Calculated properties

compound; symmetry; theory; result
HfCu₂Ga₃; #65; r²SCAN; "electrons per atom (filled shells, Ga 4p) 2.3; band centre from the Fermi level (filled shells, Ga 4p) -3.89 eV"
YTiAs; I4/mmm; r²SCAN; "electrons per atom (filled shells, Y 4d) 2.3; band centre from the Fermi level (filled shells, Y 4d) -2.03 eV; electrons per atom (filled shells, Ti 3d) 2.9; band centre from the Fermi level (filled shells, Ti 3d) -1.35 eV; electrons per atom (filled shells, As 4s) 1.5; band centre from the Fermi level (filled shells, As 4s) -11.51 eV"
Cu₉Au₂Ge; #123; r²SCAN; "electrons per atom (filled shells, Ge 4p) 3.4; band centre from the Fermi level (filled shells, Ge 4p) -4.35 eV"
NiAlGe; #129; r²SCAN; "electrons per atom (filled shells, Ge 4p) 3.0; band centre from the Fermi level (filled shells, Ge 4p) -4.09 eV"
PbInCl₃; #148; r2SCAN+rVV10; "electrons per atom (filled shells, Cl 3p) 5.4; band centre from the valence band top (filled shells, Cl 3p) -2.93 eV"
YCo₂Al₈; #55; r²SCAN; "electrons per atom (filled shells, Y 4d) 2.3; band centre from the Fermi level (filled shells, Y 4d) -2.91 eV; electrons per atom (filled shells, Co 3d) 8.1; band centre from the Fermi level (filled shells, Co 3d) -2.20 eV; electrons per atom (filled shells, Al 3p) 2.2; band centre from the Fermi level (filled shells, Al 3p) -4.11 eV"
YbSb₂S₄; #62; r²SCAN; "electrons per atom (filled shells, Yb 5d) 1.8; electrons per atom (filled shells, Yb 4f) 13.5; band centre from the Fermi level (filled shells, Yb 4f) -1.09 eV; electrons per atom (filled shells, Sb 5s) 1.8; band centre from the Fermi level (filled shells, Sb 5s) -8.60 eV; electrons per atom (filled shells, Sb 5p) 2.4"
Ba2Pt4AgAs3; P-4m2; r²SCAN; "electrons per atom (filled shells, As 4s) 1.7; band centre from the Fermi level (filled shells, As 4s) -11.55 eV; electrons per atom (filled shells, As 4p) 3.8; band centre from the Fermi level (filled shells, As 4p) -4.02 eV"